First-principles data

Within r²SCAN with spin–orbit coupling, holes in BiCuSnS4 (Imma) (remark: The undoped crystal's own electrons and holes change the coefficient by 10 μV/K or more up to 10²⁰ per cm³ at 300 K, up to 10²⁰ at 600 K and up to 10²¹ at 900 K, and the second set's often at heavier doping and lower temperature too. Those values, of which some even have their sign reversed, hang on the overlap, and on giving electrons and holes the same relaxation time. r2SCAN can close a real gap. HSE06 gives these bands a gap of 0.29 eV) is found to have a Seebeck coefficient at 600 K and a carrier concentration of 1e+18 cm⁻³ of -35 uV/K, a Seebeck coefficient at 600 K and a carrier concentration of 1e+19 cm⁻³ of -27 uV/K, a Seebeck coefficient at 600 K and a carrier concentration of 1e+20 cm⁻³ of 48 uV/K and a Seebeck coefficient at 600 K and a carrier concentration of 1e+21 cm⁻³ of 106 uV/K.
Within r²SCAN with spin–orbit coupling, electron transport in BaLa₂N₄Ti (Cmcm) is found to have a Seebeck coefficient at 600 K and a carrier concentration of 1e+18 cm⁻³ of -594 uV/K, a Seebeck coefficient at 600 K and a carrier concentration of 1e+19 cm⁻³ of -398 uV/K, a Seebeck coefficient at 600 K and a carrier concentration of 1e+20 cm⁻³ of -215 uV/K and a Seebeck coefficient at 600 K and a carrier concentration of 1e+21 cm⁻³ of -69 uV/K.